At the r²SCAN+rVV10 level, a (101)-oriented Au2BrI3 surface (P-1) (remark: perhaps lowered by a distortion) shows a surface energy of 0.18 J/m².
At the DFT-r2SCAN level, a (110)-oriented intermetallic CeCr2Al20 surface (Fd-3m) (top layer half a plane of CrAl, then 2 Al) shows a surface energy of 1.23 J/m².
At the DFT-r2SCAN level, the (100) surface plane of strontium calcium gold antimonide SrCaAuSb (P4/nmm) shows a surface energy of 0.59 J/m².
According to r²SCAN+rVV10, a (110)-oriented β-HgS surface (F-43m) (top layer half a plane of HgS, then HgS) has a surface energy of 0.42 J/m².
According to DFT-r2SCAN, a (210)-oriented BH4Li surface (P4_2/n) has a surface energy of 0.15 J/m².
According to PBEsol+D3, the (010) surface of MgCd2SSe2 (Cmc21) (10.9 Å film) (remark: doubtful: it includes the strain energy of another functional's geometry) has a surface energy of 0.54 J/m².
At the DFT-r2SCAN level, a (110)-oriented intermetallic Sc4Rh5In surface (P4/mmm) (6.8 Å film) shows a surface energy of 1.69 J/m².
At the DFT-r2SCAN level, the (10-15) surface plane of cadmium cobalt chromium sulfide Cd3CoCr8S16 (P6_3mc) (remark: may be polar) shows a surface energy of 0.91 J/m².
At the r²SCAN+rVV10 level, a (110)-oriented Ag2GeHgTe4 surface (Pmn2_1) shows a surface energy of 0.26 J/m².
According to DFT-r2SCAN, the (31-1) surface of Ag4In3Sb(SeO4)8 (C2/m) has a surface energy of 0.36 J/m².
According to r²SCAN+D4, the (11-20) surface plane of indium aluminum phosphide In3AlP4 (R-3m) (9.5 Å film) has a surface energy of 0.77 J/m².
According to r²SCAN+rVV10, the (0001) surface plane of praseodymium aluminum silicide PrAl2Si2 (P-3m1) has a surface energy of 1.03 J/m².
At the DFT-r2SCAN level, a (11-20)-oriented intermetallic RhAl3 surface (P6_3/mmc) (8.5 Å film) shows a surface energy of 1.33 J/m².
At the DFT-r2SCAN level, the (10-12) surface plane of barium calcium zinc germanide BaCaZn2Ge2 (P-3m1) (top layer Ge, then Zn) shows a surface energy of 0.83 J/m².
At the DFT-r2SCAN level, a (001)-oriented GeSi3Ti2 surface (C222_1) shows a surface energy of 1.93 J/m².
According to r²SCAN+SOC, a (10-11)-oriented intermetallic MgPt3Ga3 surface (R-3) (11.0 Å film) (remark: doubtful: it includes the strain energy of another functional's geometry) has a surface energy of 1.33 J/m².